Simulation summary

When Ti3GaAl2 in P2/m is calculated with MACE-MPA-0 (machine-learned potential), the unit cell volume is 95.81 Å³, the number of formula units Z is 1 and the volume per atom is 15.97 Å³.
When SmPdAs in #189 is calculated with DFT-PBE, the unit cell volume (9 atoms) is 183.7 Å³ and the volume per atom is 20.41 Å³.
When LiHoSn2Te4 in #65 is calculated with DFT-r2SCAN, the unit cell volume is 493.9 Å³, the number of atoms in the cell is 16 and the volume per atom is 30.87 Å³.
When Ba2CuTeO6 in #139 is calculated with HSEsol, the unit cell volume (20 atoms) is 262.7 Å³.
We ran DFT-r2SCAN on Hf8Ti24CuC20S16 in #164 and found that its unit cell volume (Z = 1) is 905.3 Å³ and its volume per atom is 13.12 Å³.
We ran DFT-r2SCAN on YNbF6 in #12 and found that its unit cell volume (Z = 4) is 490.9 Å³.
We ran DFT-PBEsol on YNiAl4 in #63 and found that its unit cell volume is 404.6 Å³ and its number of formula units Z is 4.
When Sn3Sb2Se6 in P-31m is calculated with DFT-r2SCAN, the unit cell volume (11 atoms) is 317.8 Å³.